Computed values

Compound & Symmetry & Case & Theory & Computed electronic band gap [eV] \\
\hline
LiAuAt2 & P3m1, #156 & - & HSE06 & 0.80 \\
LaAgNb2O7 & I-4m2, #119 & - & r2SCAN & 1.51 \\
PbSe2 & I4/mcm, #140 & ε_[100] = -0.75%, uniaxial & LAK & 0.45 \\
FrCmTe2 & P63/mmc, #194 & - & HSE06 & 2.01 \\